PET-OMat-S (machine-learned potential) predicts that TiCo2CuGa2 in Amm2 has a volume of the unit cell (12 atoms) of 155.1 Å³. revTPSS predicts that spinel iron chromite has a volume of the unit cell (56 atoms) of 581.3 Å³ and a volume per atom of 10.38 Å³. GFN1-xTB (tight binding) gives Al<sub>6</sub>NP<sub>3</sub>As<sub>2</sub> in No. 6 a volume of the unit cell of 237.8 Å³, a number of atoms in the cell of 12 and a volume per atom of 19.81 Å³. r²SCAN predicts that Li<sub>2</sub>CdGeSe<sub>3</sub>Te in No. 8 has a volume of the unit cell (16 atoms) of 416.7 Å³ and a volume per atom of 26.04 Å³.